Simulation summary

Q: What does r2SCAN meta-GGA give for Ba2Ir2Si2B in C2/m, monoclinic?
A: The plasma frequency is 3.20 eV, the rms electron group velocity at E_F is 5.23 ×10⁵ m/s, the ρλ is 26.5 ×10⁻¹⁶ Ω m², the minimum plasma frequency is 1.88 eV, the largest principal plasma frequency is 4.37 eV and the ρ × λ (best axis) is 14.8 ×10⁻¹⁶ Ω m².

Task: estimate the r2SCAN meta-GGA result for TaNbW2B4 in Pmm2, orthorhombic.
Answer: plasma frequency 6.06 eV, rms electron group velocity at E_F 6.62 ×10⁵ m/s, ρλ 9.81 ×10⁻¹⁶ Ω m², minimum plasma frequency 5.17 eV, largest principal plasma frequency 6.52 eV and ρ × λ (best axis) 8.47 ×10⁻¹⁶ Ω m²

Task: estimate the r2SCAN meta-GGA result for CaAu4In2Al in R-3m, rhombohedral.
Answer: plasma frequency 6.00 eV, rms electron group velocity at E_F 9.82 ×10⁵ m/s, ρλ 13.9 ×10⁻¹⁶ Ω m², minimum plasma frequency 4.33 eV, largest principal plasma frequency 6.69 eV and ρ × λ (best axis) 11.6 ×10⁻¹⁶ Ω m²

Q: What does r2SCAN meta-GGA give for HfCrB4 in Cmmm?
A: The plasma frequency is 3.03 eV, the rms electron group velocity at E_F is 3.64 ×10⁵ m/s, the ρλ is 21.6 ×10⁻¹⁶ Ω m², the minimum plasma frequency is 2.63 eV, the largest principal plasma frequency is 3.32 eV and the ρ × λ (best axis) is 19.7 ×10⁻¹⁶ Ω m².

Task: estimate the r2SCAN meta-GGA result for Ag3Zn4Ga in P4/mmm, tetragonal.
Answer: plasma frequency 8.49 eV, rms electron group velocity at E_F 12.0 ×10⁵ m/s, ρλ 9.02 ×10⁻¹⁶ Ω m², minimum plasma frequency 8.25 eV, largest principal plasma frequency 8.61 eV and ρ × λ (best axis) 8.62 ×10⁻¹⁶ Ω m²

Task: estimate the r2SCAN+rVV10 result for Sr3AgN in Pm-3m, cubic.
Answer: plasma frequency 3.36 eV, rms electron group velocity at E_F 4.81 ×10⁵ m/s and ρλ 22.4 ×10⁻¹⁶ Ω m²

Q: What does r2SCAN meta-GGA give for La3PtO7 in Cmcm, orthorhombic?
A: The plasma frequency is 0.96 eV, the rms electron group velocity at E_F is 1.14 ×10⁵ m/s, the ρλ is 65.6 ×10⁻¹⁶ Ω m², the minimum plasma frequency is 0.73 eV, the largest principal plasma frequency is 1.14 eV and the ρ × λ (best axis) is 48.8 ×10⁻¹⁶ Ω m².

Task: estimate the r2SCAN meta-GGA result for YRuGe in I4/mmm.
Answer: plasma frequency 2.74 eV, rms electron group velocity at E_F 3.95 ×10⁵ m/s, ρλ 27.4 ×10⁻¹⁶ Ω m², minimum plasma frequency 1.62 eV, largest principal plasma frequency 3.16 eV and ρ × λ (best axis) 21.4 ×10⁻¹⁶ Ω m²

Q: What does r2SCAN meta-GGA give for Mg4InSn3 in Pmmm, orthorhombic?
A: The plasma frequency is 8.56 eV, the rms electron group velocity at E_F is 13.2 ×10⁵ m/s, the ρλ is 9.26 ×10⁻¹⁶ Ω m², the minimum plasma frequency is 7.69 eV, the largest principal plasma frequency is 9.09 eV and the ρ × λ (best axis) is 8.56 ×10⁻¹⁶ Ω m².

Q: What does r2SCAN meta-GGA give for LaYGaSi in Amm2, orthorhombic?
A: The plasma frequency is 2.87 eV, the rms electron group velocity at E_F is 3.93 ×10⁵ m/s, the ρλ is 25.1 ×10⁻¹⁶ Ω m², the minimum plasma frequency is 2.01 eV, the largest principal plasma frequency is 3.84 eV and the ρ × λ (best axis) is 15.6 ×10⁻¹⁶ Ω m².

Q: What does r2SCAN meta-GGA give for Cu4P in I-42m, tetragonal?
A: The plasma frequency is 4.53 eV, the rms electron group velocity at E_F is 7.44 ×10⁵ m/s, the ρλ is 18.6 ×10⁻¹⁶ Ω m², the minimum plasma frequency is 3.31 eV, the largest principal plasma frequency is 6.29 eV and the ρ × λ (best axis) is 10.0 ×10⁻¹⁶ Ω m².

Q: What does r2SCAN meta-GGA give for LaPdGa4 in Cmcm, orthorhombic?
A: The plasma frequency is 4.53 eV, the rms electron group velocity at E_F is 7.08 ×10⁵ m/s, the ρλ is 18.2 ×10⁻¹⁶ Ω m², the minimum plasma frequency is 3.69 eV, the largest principal plasma frequency is 5.02 eV and the ρ × λ (best axis) is 15.4 ×10⁻¹⁶ Ω m².

Task: estimate the r2SCAN meta-GGA result for Y12Cu6Bi in Im-3, cubic.
Answer: plasma frequency 1.56 eV, rms electron group velocity at E_F 1.65 ×10⁵ m/s, ρλ 37.6 ×10⁻¹⁶ Ω m² and transport spin polarization 5 %

Task: estimate the r2SCAN meta-GGA result for Ni2CuZn8 in C2/m, monoclinic.
Answer: plasma frequency 6.66 eV, rms electron group velocity at E_F 8.37 ×10⁵ m/s, ρλ 9.95 ×10⁻¹⁶ Ω m², minimum plasma frequency 6.00 eV, largest principal plasma frequency 7.44 eV and ρ × λ (best axis) 8.84 ×10⁻¹⁶ Ω m²

Task: estimate the r2SCAN meta-GGA result for Pt8Ga2Sb in C2/m.
Answer: plasma frequency 4.36 eV, rms electron group velocity at E_F 5.03 ×10⁵ m/s, ρλ 14.6 ×10⁻¹⁶ Ω m², minimum plasma frequency 4.03 eV, largest principal plasma frequency 4.88 eV and ρ × λ (best axis) 12.3 ×10⁻¹⁶ Ω m²

Task: estimate the r2SCAN+rVV10 result for Ce5Sb3 in P6_3/mcm, hexagonal.
Answer: plasma frequency 1.74 eV, rms electron group velocity at E_F 2.63 ×10⁵ m/s, ρλ 47.6 ×10⁻¹⁶ Ω m², minimum plasma frequency 1.39 eV, largest principal plasma frequency 2.29 eV and ρ × λ (best axis) 31.1 ×10⁻¹⁶ Ω m²